First-principles data

Compound  Symmetry  measured  Method  Result
monoclinic NiCo₃Se₈ (nickel cobalt selenide)  C2/m, No. 12  -  r2SCAN+rVV10  energy above hull 33 meV/atom; cohesive energy 3.78 eV/atom; states at Fermi level 0.53 per eV per atom; unenhanced Sommerfeld coefficient 15.0 mJ/(mol K²); density 6.73 g/cm³
ZrTi2Sb  Cmcm  -  DFT-r2SCAN  energy above hull 0.0 meV/atom; cohesive energy 4.98 eV/atom; states at Fermi level 0.51 per eV per atom; unenhanced Sommerfeld coefficient 4.80 mJ/(mol K²); density 6.41 g/cm³; formation energy with spin-orbit coupling -0.577 eV/atom
cubic Dy₃Ni₆Ga₂ intermetallic  Im-3m, No. 229  -  DFT-r2SCAN  energy above hull 0.0 meV/atom; states at Fermi level 0.65 per eV per atom; unenhanced Sommerfeld coefficient 16.9 mJ/(mol K²); density 9.49 g/cm³
rhombohedral Sc₄Ni₂ZnGa intermetallic  R-3m, No. 166  -  DFT-r2SCAN  energy above hull 44 meV/atom; cohesive energy 4.20 eV/atom; states at Fermi level 0.63 per eV per atom; unenhanced Sommerfeld coefficient 11.84 mJ/(mol K²); density 5.25 g/cm³
Sr3ScSn12  P4/mmm  -  DFT-r2SCAN  energy above hull 92 meV/atom; cohesive energy 3.37 eV/atom; states at Fermi level 0.39 per eV per atom; unenhanced Sommerfeld coefficient 14.7 mJ/(mol K²); density 6.57 g/cm³; formation energy with spin-orbit coupling -0.335 eV/atom
cubic Ba₂BiRhO₆ (barium bismuth rhodium oxide)  Fm-3m, No. 225  -  DFT-r2SCAN  energy above hull 65 meV/atom; cohesive energy 4.75 eV/atom; states at Fermi level 0.55 per eV per atom; unenhanced Sommerfeld coefficient 13.0 mJ/(mol K²); density 7.51 g/cm³; formation energy with spin-orbit coupling -1.816 eV/atom
orthorhombic La₅Ni₆Ga₁₁ intermetallic  Cmmm, No. 65  -  DFT-r2SCAN  energy above hull 51 meV/atom; cohesive energy 4.19 eV/atom; states at Fermi level 0.35 per eV per atom; unenhanced Sommerfeld coefficient 18.0 mJ/(mol K²); density 7.48 g/cm³
tetragonal TiMn₂Pt₉ intermetallic  P4/mmm, No. 123  -  DFT-r2SCAN  energy above hull 5 meV/atom; cohesive energy 5.85 eV/atom; states at Fermi level 0.80 per eV per atom; unenhanced Sommerfeld coefficient 22.6 mJ/(mol K²); density 17.66 g/cm³; formation energy with spin-orbit coupling -0.643 eV/atom
tetragonal VSiSb  P4/nmm, No. 129  -  DFT-r2SCAN  energy above hull 76 meV/atom; cohesive energy 4.26 eV/atom; states at Fermi level 0.19 per eV per atom; unenhanced Sommerfeld coefficient 1.35 mJ/(mol K²); density 6.81 g/cm³; formation energy with spin-orbit coupling -0.292 eV/atom
Cr2RhN  P-6m2  -  DFT-r2SCAN  energy above hull 92 meV/atom; cohesive energy 4.72 eV/atom; states at Fermi level 0.66 per eV per atom; unenhanced Sommerfeld coefficient 6.20 mJ/(mol K²); density 8.20 g/cm³
tetragonal YSc₂SnB (yttrium scandium tin boride)  P4/mmm, No. 123  -  DFT-r2SCAN  energy above hull 89 meV/atom; cohesive energy 4.96 eV/atom; states at Fermi level 0.22 per eV per atom; unenhanced Sommerfeld coefficient 2.55 mJ/(mol K²); density 4.68 g/cm³; formation energy with spin-orbit coupling -0.639 eV/atom
monoclinic Cr₇Se₈ (chromium selenide)  C2/m, No. 12  density 5.91 g/cm³ (monoclinic, X-ray density, X-ray diffraction)  DFT-r2SCAN  energy above hull 9 meV/atom; cohesive energy 3.74 eV/atom; states at Fermi level 0.36 per eV per atom; unenhanced Sommerfeld coefficient 12.9 mJ/(mol K²); density 5.61 g/cm³
monoclinic V₈Ga₃ intermetallic  C2/m, No. 12  -  DFT-r2SCAN  energy above hull 65 meV/atom; cohesive energy 4.39 eV/atom; states at Fermi level 0.70 per eV per atom; unenhanced Sommerfeld coefficient 18.1 mJ/(mol K²); density 6.78 g/cm³
tetragonal YRu₂Zn₂B (yttrium ruthenium zinc boride)  P4/mmm, No. 123  -  DFT-r2SCAN  energy above hull 0.0 meV/atom; cohesive energy 4.73 eV/atom; states at Fermi level 0.45 per eV per atom; unenhanced Sommerfeld coefficient 6.42 mJ/(mol K²); density 7.78 g/cm³
orthorhombic Mg₃Rh₂Si₃ (magnesium rhodium silicide)  Pnma, No. 62  -  DFT-r2SCAN  energy above hull 86 meV/atom; cohesive energy 4.26 eV/atom; states at Fermi level 0.39 per eV per atom; unenhanced Sommerfeld coefficient 7.28 mJ/(mol K²); density 4.53 g/cm³
orthorhombic Y₂Rh₄Sn₃ intermetallic  Cmce, No. 64  -  DFT-r2SCAN  energy above hull 40 meV/atom; cohesive energy 5.21 eV/atom; states at Fermi level 0.57 per eV per atom; unenhanced Sommerfeld coefficient 11.97 mJ/(mol K²); density 8.96 g/cm³; formation energy with spin-orbit coupling -0.785 eV/atom
Zr2CuZn3  Pmm2  -  DFT-r2SCAN  energy above hull 49 meV/atom; cohesive energy 3.57 eV/atom; states at Fermi level 0.71 per eV per atom; unenhanced Sommerfeld coefficient 10.02 mJ/(mol K²); density 7.36 g/cm³
orthorhombic CrAu₁₄In intermetallic  Amm2, No. 38  -  DFT-r2SCAN  energy above hull 26 meV/atom; cohesive energy 3.40 eV/atom; states at Fermi level 0.30 per eV per atom; unenhanced Sommerfeld coefficient 11.2 mJ/(mol K²); density 17.18 g/cm³; formation energy with spin-orbit coupling -0.035 eV/atom
orthorhombic YTaC₂ (yttrium tantalum carbide)  Pnma, No. 62  -  DFT-r2SCAN  energy above hull 33 meV/atom; cohesive energy 7.43 eV/atom; states at Fermi level 0.24 per eV per atom; unenhanced Sommerfeld coefficient 2.28 mJ/(mol K²); density 8.79 g/cm³; formation energy with spin-orbit coupling -0.597 eV/atom
monoclinic K₂MnCrN₄ (potassium manganese chromium nitride)  C2, No. 5  -  DFT-r2SCAN  energy above hull 42 meV/atom; cohesive energy 3.89 eV/atom; states at Fermi level 0.21 per eV per atom; unenhanced Sommerfeld coefficient 3.84 mJ/(mol K²); density 3.28 g/cm³
Sc3Rh  Immm  -  DFT-r2SCAN  energy above hull 32 meV/atom; cohesive energy 4.91 eV/atom; states at Fermi level 0.85 per eV per atom; unenhanced Sommerfeld coefficient 7.96 mJ/(mol K²); density 4.83 g/cm³
cubic Ba₂ScRhO₆ (barium scandium rhodium oxide)  Fm-3m, No. 225  -  DFT-r2SCAN  energy above hull 0.0 meV/atom; cohesive energy 5.64 eV/atom; states at Fermi level 0.32 per eV per atom; unenhanced Sommerfeld coefficient 7.6 mJ/(mol K²); density 6.42 g/cm³
orthorhombic YReB₄ (yttrium rhenium boride)  Pbam, No. 55  -  DFT-r2SCAN  energy above hull 0.0 meV/atom; cohesive energy 6.71 eV/atom; states at Fermi level 0.26 per eV per atom; unenhanced Sommerfeld coefficient 3.66 mJ/(mol K²); density 8.51 g/cm³; formation energy with spin-orbit coupling -0.629 eV/atom
orthorhombic Sr₃Au₉In₂ intermetallic  Immm, No. 71  -  DFT-r2SCAN  energy above hull 16 meV/atom; cohesive energy 3.53 eV/atom; states at Fermi level 0.34 per eV per atom; unenhanced Sommerfeld coefficient 11.3 mJ/(mol K²); density 11.71 g/cm³; formation energy with spin-orbit coupling -0.598 eV/atom
monoclinic La₄Bi₂SbTe  P2/m, No. 10  -  r2SCAN+rVV10  energy above hull 4 meV/atom; cohesive energy 4.93 eV/atom; states at Fermi level 0.30 per eV per atom; unenhanced Sommerfeld coefficient 5.68 mJ/(mol K²); density 7.19 g/cm³; formation energy with spin-orbit coupling -1.514 eV/atom
orthorhombic TiFeSb (titanium iron antimonide)  Pnma, No. 62  -  DFT-r2SCAN  energy above hull 113 meV/atom; cohesive energy 4.23 eV/atom; states at Fermi level 0.38 per eV per atom; unenhanced Sommerfeld coefficient 2.67 mJ/(mol K²); density 7.31 g/cm³; formation energy with spin-orbit coupling -0.263 eV/atom
La2RhAl3  R-3m  -  DFT-r2SCAN  energy above hull 54 meV/atom; cohesive energy 4.67 eV/atom; states at Fermi level 0.49 per eV per atom; unenhanced Sommerfeld coefficient 6.96 mJ/(mol K²); density 6.12 g/cm³
tetragonal NaPdH₂ (sodium palladium hydride)  P4/mmm, No. 123  -  DFT-r2SCAN  energy above hull 0.0 meV/atom; cohesive energy 2.77 eV/atom; states at Fermi level 0.13 per eV per atom; unenhanced Sommerfeld coefficient 1.20 mJ/(mol K²); density 5.06 g/cm³
ScTiGa  P4/nmm  -  DFT-r2SCAN  energy above hull 10 meV/atom; cohesive energy 4.36 eV/atom; states at Fermi level 0.60 per eV per atom; unenhanced Sommerfeld coefficient 4.23 mJ/(mol K²); density 4.71 g/cm³
orthorhombic LaFeNi intermetallic  Imma, No. 74  -  DFT-r2SCAN  energy above hull 179 meV/atom; cohesive energy 4.41 eV/atom; states at Fermi level 0.76 per eV per atom; unenhanced Sommerfeld coefficient 5.37 mJ/(mol K²); density 8.05 g/cm³
Zr6RuBr15  Im-3m  -  r2SCAN+rVV10  energy above hull 0.0 meV/atom; cohesive energy 4.46 eV/atom; states at Fermi level 0.45 per eV per atom; unenhanced Sommerfeld coefficient 23.5 mJ/(mol K²); density 4.93 g/cm³
tetragonal MgAg₂Sn intermetallic  P4/mmm, No. 123  -  DFT-r2SCAN  energy above hull 81 meV/atom; cohesive energy 2.72 eV/atom; states at Fermi level 0.32 per eV per atom; unenhanced Sommerfeld coefficient 3.00 mJ/(mol K²); density 7.55 g/cm³; formation energy with spin-orbit coupling -0.041 eV/atom